Computed values

formula & space group & method & bulk modulus K [GPa] \\
\hline
Ti$_2$V$_2$Au & I4/mmm & MACE-MPA-0 (machine-learned potential) & 116 \\